Calculated properties

monoclinic WICl3 (space group #12) was studied in r²SCAN+U+rVV10 shifted to the HSE06 gap, where its computed onset above band gap equals 0.15 eV, its onset of direct absorption at 10 per μm equals 2.88 eV, its direct absorption at 589 nm equals 6.7 per μm and its efficiency of an ideal solar cell 0.5 μm thick by direct absorption equals 27.7 %.
orthorhombic Ba2In2Se5 (space group #61) was studied in r²SCAN+rVV10 shifted to the HSE06 gap, where its computed onset above band gap equals 0.14 eV, its onset of direct absorption at 10 per μm equals 3.25 eV, its direct absorption at 589 nm equals 0.00 per μm and its efficiency of an ideal solar cell 0.5 μm thick by direct absorption equals 12.5 %.
Within r²SCAN+rVV10 shifted to the HSE06 gap, monoclinic Rb2Sc2NpSe6 (space group #12) is found to have a computed onset above band gap of 0.30 eV, an onset of direct absorption at 10 per μm of 3.09 eV, a direct absorption at 589 nm of 0.00 per μm and an efficiency of an ideal solar cell 0.5 μm thick by direct absorption of 10.4 %.
Within r²SCAN+rVV10 shifted to the HSE06 gap, rhombohedral Ag2ReCl6 (space group #148) is found to have a computed onset above band gap of 0.25 eV, an onset of direct absorption at 10 per μm of 2.98 eV, a direct absorption at 589 nm of 0.00 per μm and an efficiency of an ideal solar cell 0.5 μm thick by direct absorption of 6.9 %.
monoclinic KNaCoO3 (space group #15) was studied in r²SCAN+U shifted to the HSE06 gap, where its computed onset above band gap equals 0.05 eV, its onset of direct absorption at 10 per μm equals 2.59 eV, its direct absorption at 589 nm equals 0.00 per μm and its efficiency of an ideal solar cell 0.5 μm thick by direct absorption equals 15.1 %.
Within r²SCAN shifted to the HSE06 gap, TlV2S4 (space group Imm2) is found to have a computed onset above band gap of 0.34 eV, an onset of direct absorption at 10 per μm of 1.21 eV, a direct absorption at 589 nm of 11 per μm and an efficiency of an ideal solar cell 0.5 μm thick by direct absorption of 20.0 %.
hexagonal GaSe (space group #187) was studied in r²SCAN+rVV10 shifted to the HSE06 gap, where its computed onset above band gap equals 0.25 eV, its onset of direct absorption at 10 per μm equals 3.58 eV, its direct absorption at 589 nm equals 1.0 per μm and its efficiency of an ideal solar cell 0.5 μm thick by direct absorption equals 17.9 %.
Within r²SCAN+rVV10 shifted to the HSE06 gap, tetragonal Ba8As4OF2 (space group #139) is found to have a computed onset above band gap of 0.25 eV, an onset of direct absorption at 10 per μm of 2.69 eV, a direct absorption at 589 nm of 5.0 per μm and an efficiency of an ideal solar cell 0.5 μm thick by direct absorption of 25.5 %.
rhombohedral YAgTeS (space group #166) was studied in r²SCAN+rVV10 shifted to the HSE06 gap, where its computed onset above band gap equals 0.48 eV, its onset of direct absorption at 10 per μm equals 2.89 eV, its direct absorption at 589 nm equals 0.00 per μm and its efficiency of an ideal solar cell 0.5 μm thick by direct absorption equals 6.6 %.
triclinic Gd7CoI12 (space group #1) was studied in r²SCAN+rVV10 shifted to the HSE06 gap, where its computed onset above band gap equals 0.03 eV, its onset of direct absorption at 10 per μm equals 2.61 eV, its direct absorption at 589 nm equals 7.5 per μm and its efficiency of an ideal solar cell 0.5 μm thick by direct absorption equals 13.5 %.
triclinic CeAg2ZnF8 (space group #2) was studied in r²SCAN shifted to the HSE06 gap, where its computed onset above band gap equals 0.09 eV, its onset of direct absorption at 10 per μm equals 2.05 eV, its direct absorption at 589 nm equals 20 per μm and its efficiency of an ideal solar cell 0.5 μm thick by direct absorption equals 22.7 %.
Within r²SCAN+rVV10 shifted to the HSE06 gap, C14H14CoN8O2 (space group P21/c) is found to have a computed onset above band gap of 0.08 eV, an onset of direct absorption at 10 per μm of 3.17 eV, a direct absorption at 589 nm of 0.00 per μm and an efficiency of an ideal solar cell 0.5 μm thick by direct absorption of 7.6 %.
tetragonal LiTl2PSe4 (space group #82) was studied in r²SCAN+rVV10 shifted to the HSE06 gap, where its computed onset above band gap equals 0.31 eV, its onset of direct absorption at 10 per μm equals 2.80 eV, its direct absorption at 589 nm equals 0.00 per μm and its efficiency of an ideal solar cell 0.5 μm thick by direct absorption equals 12.2 %.
Within r²SCAN+rVV10 shifted to the HSE06 gap, KAgScBr6 (space group C2) is found to have a computed onset above band gap of 0.12 eV, an onset of direct absorption at 10 per μm of 1.24 eV, a direct absorption at 589 nm of 19 per μm and an efficiency of an ideal solar cell 0.5 μm thick by direct absorption of 24.8 %.
Within r²SCAN+U shifted to the HSE06 gap, monoclinic KFe(CO3)(PO4) (space group #4) is found to have a computed onset above band gap of 0.06 eV, an onset of direct absorption at 10 per μm of 2.03 eV and an efficiency of an ideal solar cell 0.5 μm thick by direct absorption of 31.3 %.
K2ZnSn (space group Cmcm) was studied in r²SCAN shifted to the HSE06 gap, where its computed onset above band gap equals 0.37 eV, its onset of direct absorption at 10 per μm equals 1.75 eV, its direct absorption at 589 nm equals 41 per μm and its efficiency of an ideal solar cell 0.5 μm thick by direct absorption equals 14.1 %.
monoclinic KGeAsSe3 (space group #11) was studied in r²SCAN+rVV10 shifted to the HSE06 gap, where its computed onset above band gap equals 0.13 eV, its direct absorption at 589 nm equals 13 per μm and its efficiency of an ideal solar cell 0.5 μm thick by direct absorption equals 28.5 %.
Within r²SCAN+rVV10 shifted to the HSE06 gap, Cs2Rb2OI2 (space group I4/mmm) is found to have a computed onset above band gap of 0.76 eV, an onset of direct absorption at 10 per μm of 4.39 eV, a direct absorption at 589 nm of 0.00 per μm and an efficiency of an ideal solar cell 0.5 μm thick by direct absorption of 7.0 %.
Within r²SCAN+U shifted to the HSE06 gap, tetragonal Ba2ScMoO6 (space group #139) is found to have a computed onset above band gap of 1.61 eV, an onset of direct absorption at 10 per μm of 3.09 eV, a direct absorption at 589 nm of 0.071 per μm and an efficiency of an ideal solar cell 0.5 μm thick by direct absorption of 4.9 %.
tetragonal ordered AgIn0.5Al0.5Se2 (space group #82) was studied in r²SCAN+rVV10 shifted to the HSE06 gap, where its computed onset above band gap equals 0.13 eV, its onset of direct absorption at 10 per μm equals 2.90 eV, its direct absorption at 589 nm equals 4.5 per μm and its efficiency of an ideal solar cell 0.5 μm thick by direct absorption equals 26.7 %.
Within r²SCAN+U shifted to the HSE06 gap, NaZr2TiF11 (space group C2/m) is found to have a computed onset above band gap of 0.02 eV, an onset of direct absorption at 10 per μm of 2.27 eV and an efficiency of an ideal solar cell 0.5 μm thick by direct absorption of 22.7 %.
Within r²SCAN shifted to the HSE06 gap, monoclinic Li2UV2S6 (space group #12) is found to have a computed onset above band gap of 0.12 eV and an onset of direct absorption at 10 per μm of 1.14 eV.
Within r²SCAN+rVV10 shifted to the HSE06 gap, KCuTcCl6 (space group P-31c) is found to have a computed onset above band gap of 0.00 eV, an onset of direct absorption at 10 per μm of 1.33 eV, a direct absorption at 589 nm of 0.00 per μm and an efficiency of an ideal solar cell 0.5 μm thick by direct absorption of 28.0 %.
tetragonal KNa2At3 (space group #139) was studied in r²SCAN shifted to the HSE06 gap with spin–orbit coupling, where its computed onset above band gap equals 0.04 eV, its onset of direct absorption at 10 per μm equals 3.99 eV, its direct absorption at 589 nm equals 0.00 per μm and its efficiency of an ideal solar cell 0.5 μm thick by direct absorption equals 9.9 %.